Calculated properties

* TiPb₂F₈ (space group C2/m, No. 12): r²SCAN electron mass (at 24° from [101]) 5.2 m_e, electron mass (along b) 15 m_e
* ordered ZnSn₀.₅Ge₀.₅P₂(101) surface (space group I-4, No. 82): r²SCAN surface energy 0.85 J/m²
* CoTe2 (space group Pa-3): r²SCAN bulk modulus 71 GPa
* ordered In₀.₅Al₀.₅S (space group C2/m, No. 12): r²SCAN+rVV10 mean Bader basin volume (In) 29.9 Å³, mean Bader basin volume (Al) 5.0 Å³, mean Bader basin volume (S) 32.4 Å³
* AgLa₃ (space group P4/mmm, No. 123): r²SCAN resistivity times mean free path along worst axis 13.0 ×10⁻¹⁶ Ω m², spin polarisation of current 1 %
* Ga₅Hf (space group Cmmm, No. 65): r²SCAN density 8.524 g/cm³, mean distance to the nearest neighbour 2.782 Å, lattice constant a 3.985 Å, lattice constant b 13.33 Å, lattice constant c 3.867 Å, mean distance from the Ga site to its 12 nearest neighbours 2.907 Å
* amorphous WO3, holes trapped by the film itself: HSE (remark: this method failed its lab check; a learned potential made the glass) standard deviation over sites of the transition level above valence band (+2/+1) 0.32 eV, standard deviation over sites of the transition level above valence band (+1/0) 0.10 eV, standard deviation over sites of the transition level above valence band (+2/0) 0.19 eV
* ZnMg₂Te₃ (space group Cc, No. 9): r²SCAN+rVV10 density 4.35 g/cm³, energy above competing phases 14 meV/atom, cohesive energy 2.99 eV/atom
* RhCaSi (space group P2₁/c, No. 14): r²SCAN absorption of a small sphere in water (400 to 700 nm) 18 μm²/μm³, absorption of a small sphere in water (700 to 1350 nm) 6.6 μm²/μm³
* PaCrPdO₆ (space group P-31c, No. 163): r²SCAN quadrupole coupling size (O) 7.81 MHz, highest NQR line (O) 2.22 MHz
* Ga2S3 (space group I41md): r²SCAN+rVV10 and r²SCAN strongest Raman line 306 cm-1, strongest Raman line percent of area 51, strongest Raman line efficiency 640 ×10⁻⁹ per cm per sr, total Raman efficiency 1300 ×10⁻⁹ per cm per sr, mean electronic permittivity 4.69 [measured: Ga2S3 (γ, F-43m): electronic permittivity 5.8 (298 K, infrared reflectivity)]
* TaB₁₂ (space group Fm-3m, No. 225): PET-OMat-S (machine-learned potential) longitudinal speed of sound in a polycrystal 9.668 km/s, transverse speed of sound in a polycrystal 5.917 km/s, elastic Debye temperature 990.1 K
* orthorhombic GeSe(100) on a rhombohedral ScBO₃(10-14) substrate: r²SCAN+rVV10 with HSE06 band edges valence offset (film less substrate) 3.45 eV, conduction offset (film less substrate) -1.53 eV
* SnIn₂S₄ (space group Pnma, No. 62): r²SCAN energy above hull 22 meV/atom, cohesive energy 3.50 eV/atom, density 4.86 g/cm³, formation energy with spin-orbit coupling -0.661 eV/atom [measured: In11Sn5.5S22 (alloy): density 4.98 g/cm³ (single crystal, experimental density)]
* NiTi₃N (space group Cmcm, No. 63): r²SCAN elastic constant (C11) 363 GPa, elastic constant (C12) 133 GPa, elastic constant (C13) 110 GPa, elastic constant (C22) 292 GPa, elastic constant (C23) 118 GPa, elastic constant (C33) 361 GPa
* Ni₂Na₂B₁₂O₂₁ (space group C2/c, No. 15): r²SCAN+U electrons per atom (filled shells, Ni 3d) 8.2, band centre from the valence band top (filled shells, Ni 3d) -2.30 eV, electrons per atom (filled shells, B 2p) 1.1, band centre from the valence band top (filled shells, B 2p) -5.60 eV, electrons per atom (filled shells, O 2p) 4.9, band centre from the valence band top (filled shells, O 2p) -3.72 eV